DFT results

## C₁₂H₁₄Ru (P2₁2₁2₁), at p = 1.5 GPa
HSE06+D3(BJ) results
calculated VBM–CBM gap: 4.1 eV

## ScZrTi₂P₂ (I4mm)
TM results
calculated VBM–CBM gap: 0.0 eV

## Ni(SO₄)₂ (C2/m)
HSE06 results
calculated VBM–CBM gap: 1.8 eV

## Mg₂ZnO₃ (I4/mmm), +1.6% strain along the [001] axis, no transverse cell relaxation
HSEsol results
calculated VBM–CBM gap: 4.0 eV

## C₂H₅N₃O₃ (Cc)
vdW-DF3-opt1 results
calculated VBM–CBM gap: 3.1 eV

## RbCrVI6 (P312)
r2SCAN+U+rVV10 results
calculated VBM–CBM gap: 0.8 eV

## Ni6PdPt12 (R-3)
HSE06 results
calculated VBM–CBM gap: 0.0 eV

## CaMg2Bi2 (P-3m1)
vdW-DF3-opt2 results
calculated VBM–CBM gap: 0.6 eV

## C₁₁H₁₀N₄O₃ (P1̄)
HSE06 results
calculated VBM–CBM gap: 3.8 eV

## C₅P₄ (R3c)
PBEsol+D3(BJ) results
calculated VBM–CBM gap: 1.3 eV

## YCo₃B₂ (P6/mmm), at p = 5 GPa
HSEsol results
calculated VBM–CBM gap: 0.0 eV
experiment: YCo3B2 (P6/mmm) at ambient pressure: band gap 0 eV (a metal, no gap)

## K2Sr3Br8 (C2/m)
HSE06 results
calculated VBM–CBM gap: 5.7 eV

## ordered NiAl₀.₅In₀.₅ (Pmma), [010]–[100] shear strain: +1.2%
PBEsol results
calculated VBM–CBM gap: 0.0 eV

## BaAl₂(P₂O₇)₂ (P1̄)
HSE06 results
calculated VBM–CBM gap: 7.5 eV

## Sr₂AgF₇ (P2₁)
r2SCAN results
calculated VBM–CBM gap: 1.2 eV

## CoFe₃V₂(PO₄)₆ (P1)
HSE06 results
calculated VBM–CBM gap: 2.7 eV